DFT results

According to r2SCAN+rVV10, La$_6$GeSi$_2$Br$_3$ (C2/m, no. 12) has an energy above hull of 0.0 meV/atom, a cohesive energy of 5.00 eV/atom, a states at Fermi level of 0.45 per eV per atom, an unenhanced Sommerfeld coefficient of 12.8 mJ/(mol K²) and a density of 5.50 g/cm³. At the DFT (r2SCAN) level, Fe$_2$NiIr (I4/mmm, no. 139) shows an energy above hull of 57 meV/atom, a cohesive energy of 5.38 eV/atom, a states at Fermi level of 0.60 per eV per atom, an unenhanced Sommerfeld coefficient of 5.60 mJ/(mol K²), a density of 12.22 g/cm³ and a formation energy with spin-orbit coupling of -0.106 eV/atom. According to DFT (r2SCAN), Mg$_{13}$Ga$_{16}$ (I$\bar{4}$3m, no. 217) has an energy above hull of 85 meV/atom, a cohesive energy of 2.41 eV/atom, a states at Fermi level of 0.38 per eV per atom, an unenhanced Sommerfeld coefficient of 25.8 mJ/(mol K²) and a density of 4.34 g/cm³. According to DFT (r2SCAN), Ca$_2$PtAuAl$_4$ (Amm2, no. 38) has an energy above hull of 26 meV/atom, a cohesive energy of 4.23 eV/atom, a states at Fermi level of 0.38 per eV per atom, an unenhanced Sommerfeld coefficient of 7.04 mJ/(mol K²), a density of 5.99 g/cm³ and a formation energy with spin-orbit coupling of -0.788 eV/atom. According to DFT (r2SCAN), Pt2RhIn (I4/mmm) has an energy above hull of 71 meV/atom, a cohesive energy of 5.12 eV/atom, a states at Fermi level of 0.74 per eV per atom, an unenhanced Sommerfeld coefficient of 7.00 mJ/(mol K²), a density of 15.81 g/cm³ and a formation energy with spin-orbit coupling of -0.296 eV/atom. According to DFT (r2SCAN), WRh$_5$Zn$_4$ (P4/mmm, no. 123) has an energy above hull of 59 meV/atom, a cohesive energy of 4.49 eV/atom, a states at Fermi level of 0.52 per eV per atom, an unenhanced Sommerfeld coefficient of 12.3 mJ/(mol K²), a density of 11.77 g/cm³ and a formation energy with spin-orbit coupling of -0.379 eV/atom. At the DFT (r2SCAN) level, ErCuSi (P6$_3$/mmc, no. 194) shows an energy above hull of 0.0 meV/atom, a states at Fermi level of 0.35 per eV per atom, an unenhanced Sommerfeld coefficient of 2.49 mJ/(mol K²) and a density of 7.99 g/cm³. According to DFT (r2SCAN), Ti2Ru (Cmcm) has an energy above hull of 1 meV/atom, a cohesive energy of 5.80 eV/atom, a states at Fermi level of 0.73 per eV per atom, an unenhanced Sommerfeld coefficient of 5.19 mJ/(mol K²) and a density of 7.17 g/cm³. At the DFT (r2SCAN) level, Sc$_2$NiS (Cmcm, no. 63) shows an energy above hull of 24 meV/atom, a cohesive energy of 5.19 eV/atom, a states at Fermi level of 0.79 per eV per atom, an unenhanced Sommerfeld coefficient of 7.40 mJ/(mol K²) and a density of 4.37 g/cm³. According to DFT (r2SCAN), Ba2CuAuO4 (P4/mmm) has an energy above hull of 34 meV/atom, a cohesive energy of 4.60 eV/atom, a states at Fermi level of 0.50 per eV per atom, an unenhanced Sommerfeld coefficient of 9.36 mJ/(mol K²), a density of 7.38 g/cm³ and a formation energy with spin-orbit coupling of -1.758 eV/atom. At the DFT (r2SCAN) level, MgPdAuIn (F$\bar{4}$3m, no. 216) shows an energy above hull of 30 meV/atom, a cohesive energy of 3.47 eV/atom, a states at Fermi level of 0.28 per eV per atom, an unenhanced Sommerfeld coefficient of 2.60 mJ/(mol K²), a density of 10.5 g/cm³ and a formation energy with spin-orbit coupling of -0.568 eV/atom. At the r2SCAN+rVV10 level, CaAgSb$_2$ (P4/nmm, no. 129) shows an energy above hull of 71 meV/atom, a cohesive energy of 3.28 eV/atom, a states at Fermi level of 0.51 per eV per atom, an unenhanced Sommerfeld coefficient of 4.84 mJ/(mol K²), a density of 6.48 g/cm³ and a formation energy with spin-orbit coupling of -0.539 eV/atom. At the DFT (r2SCAN) level, Nb$_2$VCo$_9$ (P4/mmm, no. 123) shows an energy above hull of 52 meV/atom, a cohesive energy of 5.02 eV/atom, a states at Fermi level of 0.56 per eV per atom, an unenhanced Sommerfeld coefficient of 16.0 mJ/(mol K²) and a density of 9.19 g/cm³. According to DFT (r2SCAN), MnCoCuGa (F$\bar{4}$3m, no. 216) has an energy above hull of 34 meV/atom, a cohesive energy of 3.84 eV/atom, a states at Fermi level of 0.39 per eV per atom, an unenhanced Sommerfeld coefficient of 3.68 mJ/(mol K²) and a density of 8.17 g/cm³. At the DFT (r2SCAN) level, Ca$_3$Ga$_2$Si$_3$ (Cmcm, no. 63) shows an energy above hull of 81 meV/atom, a cohesive energy of 3.71 eV/atom, a states at Fermi level of 0.42 per eV per atom, an unenhanced Sommerfeld coefficient of 7.84 mJ/(mol K²) and a density of 3.23 g/cm³. At the DFT (r2SCAN) level, LaGa3Al (I4mm) shows an energy above hull of 31 meV/atom, a cohesive energy of 3.73 eV/atom, a states at Fermi level of 0.33 per eV per atom, an unenhanced Sommerfeld coefficient of 3.90 mJ/(mol K²) and a density of 6.01 g/cm³. According to DFT (r2SCAN), Mo2RhPd (P4/mmm) has an energy above hull of 61 meV/atom, a cohesive energy of 5.27 eV/atom, a states at Fermi level of 0.74 per eV per atom, an unenhanced Sommerfeld coefficient of 6.96 mJ/(mol K²) and a density of 11.3 g/cm³. According to DFT (r2SCAN), SrLa$_2$Pt$_9$ (R$\bar{3}$m, no. 166) has an energy above hull of 30 meV/atom, a cohesive energy of 5.99 eV/atom, a states at Fermi level of 0.69 per eV per atom, an unenhanced Sommerfeld coefficient of 19.6 mJ/(mol K²), a density of 15.16 g/cm³ and a formation energy with spin-orbit coupling of -0.898 eV/atom. At the DFT (r2SCAN) level, BaHg$_4$F$_{12}$ (Im$\bar{3}$m, no. 229) shows an energy above hull of 36 meV/atom, a cohesive energy of 2.73 eV/atom, a states at Fermi level of 0.29 per eV per atom, an unenhanced Sommerfeld coefficient of 11.6 mJ/(mol K²), a density of 5.74 g/cm³ and a formation energy with spin-orbit coupling of -1.879 eV/atom. According to DFT (r2SCAN), YGa$_2$Ge (P4/mmm, no. 123) has an energy above hull of 90 meV/atom, a cohesive energy of 3.91 eV/atom, a states at Fermi level of 0.39 per eV per atom, an unenhanced Sommerfeld coefficient of 3.68 mJ/(mol K²) and a density of 6.43 g/cm³. According to DFT (r2SCAN), YHf$_2$Cu$_4$Si$_4$ (Immm, no. 71) has an energy above hull of 52 meV/atom, a cohesive energy of 5.23 eV/atom, a states at Fermi level of 0.38 per eV per atom, an unenhanced Sommerfeld coefficient of 9.8 mJ/(mol K²), a density of 8.07 g/cm³ and a formation energy with spin-orbit coupling of -0.583 eV/atom. At the DFT (r2SCAN) level, Ba$_3$Mg$_3$Ag$_2$ (Pnma, no. 62) shows an energy above hull of 53 meV/atom, a cohesive energy of 2.25 eV/atom, a states at Fermi level of 0.62 per eV per atom, an unenhanced Sommerfeld coefficient of 11.60 mJ/(mol K²) and a density of 4.26 g/cm³. At the DFT (r2SCAN) level, C36 Laves phase TiCo$_2$ shows an energy above hull of 50 meV/atom, a cohesive energy of 4.93 eV/atom, a states at Fermi level of 0.93 per eV per atom, an unenhanced Sommerfeld coefficient of 6.60 mJ/(mol K²) and a density of 7.37 g/cm³. At the DFT (r2SCAN) level, EuCd(OH)$_2$Cl$_2$ (P3m1, no. 156) shows an energy above hull of 24 meV/atom, a cohesive energy of 3.79 eV/atom, a states at Fermi level of 0.31 per eV per atom, an unenhanced Sommerfeld coefficient of 5.92 mJ/(mol K²) and a density of 4.65 g/cm³. According to DFT (r2SCAN), Ti$_3$Co$_4$Zn (R$\bar{3}$m, no. 166) has an energy above hull of 0.0 meV/atom, a cohesive energy of 4.67 eV/atom, a states at Fermi level of 0.33 per eV per atom, an unenhanced Sommerfeld coefficient of 6.16 mJ/(mol K²) and a density of 7.28 g/cm³. At the DFT (r2SCAN) level, AgAuBi (P4/nmm, no. 129) shows an energy above hull of 65 meV/atom, a cohesive energy of 2.85 eV/atom, a states at Fermi level of 0.39 per eV per atom, an unenhanced Sommerfeld coefficient of 2.73 mJ/(mol K²), a density of 12.85 g/cm³ and a formation energy with spin-orbit coupling of 0.053 eV/atom. According to DFT (r2SCAN), Au$_2$PdAl (Fmmm, no. 69) has an energy above hull of 36 meV/atom, a cohesive energy of 4.06 eV/atom, a states at Fermi level of 0.29 per eV per atom, an unenhanced Sommerfeld coefficient of 2.76 mJ/(mol K²), a density of 13.66 g/cm³ and a formation energy with spin-orbit coupling of -0.442 eV/atom. At the DFT (r2SCAN) level, Ba2Co2Ge2N (P-1) shows an energy above hull of 15 meV/atom, a cohesive energy of 4.22 eV/atom, a states at Fermi level of 0.37 per eV per atom, an unenhanced Sommerfeld coefficient of 6.16 mJ/(mol K²) and a density of 6.10 g/cm³. At the DFT (r2SCAN) level, RbNa$_2$Pa$_2$O$_7$ (I4/mmm, no. 139) shows an energy above hull of 94 meV/atom, a cohesive energy of 5.87 eV/atom, a states at Fermi level of 0.45 per eV per atom, an unenhanced Sommerfeld coefficient of 12.6 mJ/(mol K²), a density of 6.14 g/cm³ and a formation energy with spin-orbit coupling of -2.955 eV/atom. According to r2SCAN+rVV10, La$_6$As$_2$PSe$_3$ (C2/m, no. 12) has an energy above hull of 0.0 meV/atom, a cohesive energy of 5.71 eV/atom, a states at Fermi level of 0.39 per eV per atom, an unenhanced Sommerfeld coefficient of 11.2 mJ/(mol K²) and a density of 6.08 g/cm³. At the r2SCAN+rVV10 level, W$_3$MoTe$_2$Se$_2$S$_4$ (P3m1, no. 156) shows an energy above hull of 95 meV/atom, a cohesive energy of 5.09 eV/atom, a states at Fermi level of 0.06 per eV per atom, an unenhanced Sommerfeld coefficient of 1.7 mJ/(mol K²), a density of 8.05 g/cm³ and a formation energy with spin-orbit coupling of -0.574 eV/atom. According to DFT (r2SCAN), Y$_2$Ni$_4$In$_3$ (Cmce, no. 64) has an energy above hull of 87 meV/atom, a cohesive energy of 4.16 eV/atom, a states at Fermi level of 0.59 per eV per atom, an unenhanced Sommerfeld coefficient of 12.51 mJ/(mol K²) and a density of 7.77 g/cm³.